Simulation summary

crystal  space group  case  functional  remark  result
ordered Hf0.5Ti0.5SeTe  No. 6  -  rVV10  -  lowest optical phonon at the zone centre (negative if imaginary) 61.59 cm⁻¹
HfMoNiSi2  No. 119  -  DFT-HSE06  -  lowest optical phonon at the zone centre (negative if imaginary) 90.73 cm⁻¹
ScFBrI  No. 160  -  SevenNet-l3i5+D3(BJ) (machine-learned potential)  -  lowest optical phonon at the zone centre (negative if imaginary) 59.81 cm⁻¹
SrSiSO6  No. 149  -  SevenNet-l3i5+D3(BJ) (machine-learned potential)  -  lowest optical phonon at the zone centre (negative if imaginary) 127.3 cm⁻¹
Co2Al2Si  No. 164  -  HISS  -  lowest optical phonon at the zone centre (negative if imaginary) 254.3 cm⁻¹
ordered Ga0.5Al1.5NSb  No. 35  -  HISS  -  lowest optical phonon at the zone centre (negative if imaginary) -96.45 cm⁻¹
antifluorite magnesium methanide  -  (001) biaxial strain, ε = +1.5%  r2SCAN+D4  -  lowest optical phonon at the zone centre (negative if imaginary) 364.0 cm⁻¹; mean electronic relative permittivity 7.936; long-wavelength refractive index (mean over directions) 2.817
Ba4P2FBr  No. 10  -  r2SCAN+D4  -  lowest optical phonon at the zone centre (negative if imaginary) -82.82 cm⁻¹
Ta2V2WFe  No. 99  -  DFT-r2SCAN  doubtful  lowest optical phonon at the zone centre (negative if imaginary) 69.24 cm⁻¹
Al4PN2Sb  No. 6  -  SevenNet-0 (machine-learned potential)  -  lowest optical phonon at the zone centre (negative if imaginary) 73.84 cm⁻¹
ZrTi2S5Se  No. 8  -  r2SCAN+rVV10  -  lowest optical phonon at the zone centre (negative if imaginary) 65.51 cm⁻¹
Ag2CdSnS4  Pm  -  GAM  -  lowest optical phonon at the zone centre (negative if imaginary) 30.63 cm⁻¹
BaAlGaSe4  No. 40  uniaxial [001] strain of -3%  DFT-r2SCAN  -  lowest optical phonon at the zone centre (negative if imaginary) 31.18 cm⁻¹; mean electronic relative permittivity 5.034; long-wavelength refractive index (mean over directions) 2.244
PbSiP2  No. 122  -  DFT-HSE06  -  lowest optical phonon at the zone centre (negative if imaginary) 46.86 cm⁻¹
V2NP  No. 194  -  DFT-PBEsol  -  lowest optical phonon at the zone centre (negative if imaginary) 130.9 cm⁻¹; resistivity from phonons at 300 K (in the basal plane) 38.89 μΩ cm; resistivity from phonons at 300 K (along c) 41.50 μΩ cm; electron-phonon coupling constant λ 0.810; electrons' mean free path at 300 K 2.619 nm
fluorite-type SrCl2  Fm-3m  -  DFT (LDA)  -  lowest optical phonon at the zone centre (negative if imaginary) 155.6 cm⁻¹
perovskite strontium ferrate(IV)  -  -  DFT-PBEsol  -  lowest optical phonon at the zone centre (negative if imaginary) 165.2 cm⁻¹
CdTiO3  Cmc21  -  DFT-PBEsol  -  lowest optical phonon at the zone centre (negative if imaginary) -97.94 cm⁻¹; mean electronic relative permittivity 6.783; long-wavelength refractive index (mean over directions) 2.604
SbNS2F6  No. 12  -  HSE06+D3(BJ)  -  lowest optical phonon at the zone centre (negative if imaginary) 41.97 cm⁻¹
Na2HOCl  P4mm  -  rVV10  -  lowest optical phonon at the zone centre (negative if imaginary) 84.05 cm⁻¹
Sr4MgTe5  No. 166  -  DFT-PBEsol  -  lowest optical phonon at the zone centre (negative if imaginary) 38.87 cm⁻¹
Hf5BN4  No. 87  -  DFT-r2SCAN  -  lowest optical phonon at the zone centre (negative if imaginary) 124.2 cm⁻¹
GaBN2  No. 156  +2% biaxial strain parallel to (0001), zero out-of-plane strain  DFT-PBEsol  -  lowest optical phonon at the zone centre (negative if imaginary) 257.4 cm⁻¹; mean electronic relative permittivity 5.513; long-wavelength refractive index (mean over directions) 2.348; birefringence (extraordinary less ordinary index) 0.045
ordered NbSe1.5Te0.5  No. 187  -  r2SCAN+D3(BJ)  -  lowest optical phonon at the zone centre (negative if imaginary) 12.95 cm⁻¹
Rb3LiAg2Bi2  Pm  -  PET-OMat-S (machine-learned potential)  -  lowest optical phonon at the zone centre (negative if imaginary) 34.76 cm⁻¹
Al3B2As5  No. 160  (10-10) biaxial strain, ε = -1.2%  DFT-r2SCAN  -  lowest optical phonon at the zone centre (negative if imaginary) 54.36 cm⁻¹
ordered AgGaS0.5Te1.5  No. 5  -  PET-MAD-S 1.6 (machine-learned potential)  -  lowest optical phonon at the zone centre (negative if imaginary) 27.46 cm⁻¹
MgHg2Zn2Te5  Imm2  -  PET-OMAD-S (machine-learned potential)  -  lowest optical phonon at the zone centre (negative if imaginary) 15.08 cm⁻¹
NiAu4Cd  No. 123  -  DFT-HSE06  -  lowest optical phonon at the zone centre (negative if imaginary) 52.15 cm⁻¹
PtSeTe  No. 164  uniaxial [1-100] strain of -1.5%  HSE06+D3(BJ)  -  lowest optical phonon at the zone centre (negative if imaginary) 50.79 cm⁻¹
TaWV2S8  Pmm2  +2.4% biaxial strain in the (010) plane, other dimensions held  r2SCAN+D3(BJ)  -  lowest optical phonon at the zone centre (negative if imaginary) 24.69 cm⁻¹
Ta3Mo3Pt2  No. 155  -  EAM (force field)  -  lowest optical phonon at the zone centre (negative if imaginary) 75.07 cm⁻¹